Calculated properties

Formula  Space group  Method  Result
In5P3Te3  Cm  r2SCANh  volume of the conventional unit cell 661.8 Å³; number of atoms in the cell 22
MnNi6Zn  P-6m2  DFT (r2SCAN)  volume of the conventional unit cell 89.12 Å³; number of formula units Z 1
tetragonal Co4Ga3Ge  P4/mmm, tetragonal  PET-OMat-S (machine-learned potential)  volume of the conventional unit cell 96.82 Å³; number of formula units Z 1
cubic AsAuNa2  F-43m, cubic  DFT (r2SCAN)  volume of the conventional unit cell 304.5 Å³; number of atoms in the cell 16
tetragonal BaCa3H4N4  I4mm, tetragonal  TPSS  volume of the conventional unit cell 319.7 Å³; number of formula units Z 2; volume per atom 13.32 Å³
monoclinic CuF48Ge3S8  C2/m, monoclinic  r2SCAN+rVV10  volume of the conventional unit cell 1643 Å³; number of formula units Z 2
triclinic AlGaHgS3Se  P1, triclinic  DFT-PBEsol  volume of the conventional unit cell (7 atoms) 160.4 Å³
trigonal Pb5STe5Zn  P3m1, trigonal  PET-OMat-S+D3(BJ) (machine-learned potential)  volume of the conventional unit cell 472.8 Å³; number of formula units Z 1
monoclinic Bi2Sb2Se3Te3  Cm, monoclinic  PBE+D3(BJ)  volume of the conventional unit cell 595.2 Å³; number of formula units Z 2; volume per atom 29.76 Å³
monoclinic Ba7OSb4  C2/m, monoclinic  DFT-PBEsol  volume of the conventional unit cell 979.5 Å³; number of formula units Z 2
monoclinic B2Ba2CrO6  C2/m, monoclinic  DFT (r2SCAN)  volume of the conventional unit cell 304.7 Å³; number of formula units Z 2
cubic barium metatitanate  Pm-3m, cubic  PET-OMat-S (machine-learned potential)  volume of the conventional unit cell (5 atoms) 65.61 Å³; volume per atom 13.12 Å³